First-principles data

| Compound | Space group | Functional | Result |
|---|---|---|---|
| intermetallic La<sub>3</sub>Sn<sub>7</sub> | Cmmm | DFT (r2SCAN) | net magnetic moment 0.00 μB/atom |
| intermetallic Nb<sub>8</sub>Pd | I4/mmm | DFT (r2SCAN) | plasma frequency 5.03 eV; rms Fermi velocity 4.56 ×10⁵ m/s; resistivity times mean free path 9.63 ×10⁻¹⁶ Ω m²; lowest plasma frequency 4.61 eV; highest plasma frequency 5.77 eV; resistivity times mean free path along best axis 7.34 ×10⁻¹⁶ Ω m² |